DFT results

## MoRh2Al (P4/mmm, tetragonal)
DFT-LDA results
volume of the unit cell: 53.71 Å³
number of atoms in the cell: 4

## LaMg3Ir (Pnma, orthorhombic)
r2SCAN+rVV10 results
volume of the unit cell (Z = 4): 466.0 Å³

## LuThTaO6 (P-1, triclinic)
r2SCAN meta-GGA results
volume of the unit cell (18 atoms): 232.6 Å³

## Ta3Si4 (I4/mmm, tetragonal)
WC results
volume of the unit cell (Z = 2): 210.9 Å³

## Ag5Pt5Sn2 (Pmmm, orthorhombic)
r2SCAN meta-GGA results
volume of the unit cell: 204.7 Å³
number of formula units Z: 1

## PtSeTe (P3m1, trigonal)
DFT-LDA results
volume of the unit cell (3 atoms): 65.62 Å³

## Ga5AlN3As3 (P31m, trigonal)
r2SCAN meta-GGA results
volume of the unit cell: 198.5 Å³
number of formula units Z: 1
volume per atom: 16.54 Å³

## 15R-ZnS (R3m)
DFT (PBEsol) results
volume of the unit cell (hexagonal axes): 575.6 Å³
number of atoms in the cell: 30

## HfTiGeSi3 (C2)
DFT-LDA results
volume of the unit cell (12 atoms): 179.6 Å³

## In2Ga2NP2As (Pmm2, orthorhombic)
HSE03 results
volume of the unit cell: 166.5 Å³
number of formula units Z: 1

## ScRh2Sb (I4/mmm, tetragonal)
r2SCAN meta-GGA results
volume of the unit cell: 131.5 Å³
number of atoms in the cell: 8

## In2GaAlS6 (P-6m2, hexagonal)
PET-MAD-S 1.6 (machine-learned potential) results
volume of the unit cell (10 atoms): 209.2 Å³
volume per atom: 20.92 Å³

## RbCdGeAs2 (P-1, triclinic)
DFT (PBEsol) results
volume of the unit cell (20 atoms): 542.9 Å³

## PuAl3 (Pm-3m)
DFT-LDA results
remark: not the ground state
volume of the unit cell (4 atoms): 73.40 Å³
volume per atom: 18.35 Å³

## GaTaO4 (Pmc21)
MACE-MPA-0 (machine-learned potential) results
volume of the unit cell (12 atoms): 151.7 Å³

## Ga2SSe2 (Imm2, orthorhombic)
PET-OMAD-S (machine-learned potential) results
volume of the unit cell (Z = 2): 234.9 Å³